First-principles data

formula  symmetry  case  method  result
MnHfO3  R-3  using the MnPtO3 cell parameters  MACE-MPA-0 (machine-learned potential)  min. optical phonon freq. at Γ (imag. as negative) 118.3 1/cm
C2F4  P21/c  at a pressure of 3 GPa  r2SCAN+D3(BJ)  min. optical phonon freq. at Γ (imag. as negative) 80.47 1/cm
Nb5Ag  Cmmm  uniaxial [100] strain of +3%  HSE06 hybrid DFT  min. optical phonon freq. at Γ (imag. as negative) 88.99 1/cm
Al4TiSnO10  Amm2  -  r2SCAN meta-GGA  min. optical phonon freq. at Γ (imag. as negative) 145.5 1/cm
ScTi3Co8  R3m  -  MACE-MPA-0 (machine-learned potential)  min. optical phonon freq. at Γ (imag. as negative) 58.77 1/cm
La2CoNiO6  R-3  -  MACE-MPA-0 (machine-learned potential)  min. optical phonon freq. at Γ (imag. as negative) 44.55 1/cm
Ag3SO4F  P-43m  uniaxial [110] strain of -3%  HSE06 hybrid DFT  min. optical phonon freq. at Γ (imag. as negative) 39.70 1/cm
HgZnS2  I-42d  at 4.5 GPa  r2SCAN meta-GGA  min. optical phonon freq. at Γ (imag. as negative) 29.61 1/cm
VMnZn  I4mm  -  GGA-PBEsol  min. optical phonon freq. at Γ (imag. as negative) 164.5 1/cm
CaLa2PtN  P4/mmm  -  PET-MAD-S 1.6 (machine-learned potential)  min. optical phonon freq. at Γ (imag. as negative) -54.79 1/cm
Ti6Al2O  Fm-3m  -  GGA-PBEsol  min. optical phonon freq. at Γ (imag. as negative) 168.2 1/cm
W3Rh5  Amm2  at a pressure of 4.5 GPa  GGA-PBEsol  min. optical phonon freq. at Γ (imag. as negative) 104.2 1/cm
TiZrGe  Pmm2  -  GGA-PBEsol  min. optical phonon freq. at Γ (imag. as negative) 107.9 1/cm; electron-phonon coupling strength λ 0.486; electron mean free path at room temperature 3.901 nm
Rb2Li2SeTe  P4mm  using the K2Li2SeTe cell parameters  GGA-PBEsol  min. optical phonon freq. at Γ (imag. as negative) 66.42 1/cm
Cu2SnSSe2  Cmc21  -  GGA-PBEsol  min. optical phonon freq. at Γ (imag. as negative) 41.31 1/cm
PdPtCl6  R-3  -  rev-vdW-DF2  min. optical phonon freq. at Γ (imag. as negative) 104.1 1/cm
PdRuF6  R-3  +0.5% biaxial strain in the (0001) plane  SevenNet-0 (machine-learned potential)  min. optical phonon freq. at Γ (imag. as negative) 108.0 1/cm
Cs2CaMgBi2  P-4m2  -  PET-MAD-S 1.6 (machine-learned potential)  min. optical phonon freq. at Γ (imag. as negative) 44.44 1/cm; mean κ_lat (T = 300 K) 1.619 W m⁻¹ K⁻¹; lattice thermal conductivity perpendicular to the c axis at room temperature 1.954 W m⁻¹ K⁻¹; phonon thermal conductivity along the c-axis at room temperature 0.949 W m⁻¹ K⁻¹; direction-averaged lattice contribution to the thermal conductivity at room temperature with every element isotopically pure 1.629 W m⁻¹ K⁻¹
CaSnO3  R-3  uniaxial [11-20] strain of -3%  DFT-LDA  min. optical phonon freq. at Γ (imag. as negative) 154.2 1/cm
Mg7S2Se3Te2  R3m  +2% biaxial (0001) strain at constant perpendicular cell length  GGA-PBEsol  min. optical phonon freq. at Γ (imag. as negative) 24.21 1/cm; mean high-frequency relative permittivity 4.936; orientationally averaged refractive index in the long-wavelength limit 2.222
InAl3N4  Pmm2  -  GGA-PBEsol  min. optical phonon freq. at Γ (imag. as negative) 138.3 1/cm; mean high-frequency relative permittivity 5.369; orientationally averaged refractive index in the long-wavelength limit 2.317
TaNi6Sn  P4/mmm  -  GGA-PBEsol  min. optical phonon freq. at Γ (imag. as negative) 116.2 1/cm; phonon-limited basal-plane resistivity at room temperature 33.88 μΩ·cm; c-axis resistivity due to electron-phonon scattering at room temperature 45.53 μΩ·cm; electron-phonon coupling strength λ 0.226; electron mean free path at room temperature 7.238 nm
HgBeZn2S2Se2  P2  +1.5% shear strain between [001] and [010]  HSE06 hybrid DFT  min. optical phonon freq. at Γ (imag. as negative) 49.89 1/cm
Ba5Bi2OTe  P4/mmm  -  GGA-PBEsol  min. optical phonon freq. at Γ (imag. as negative) -63.95 1/cm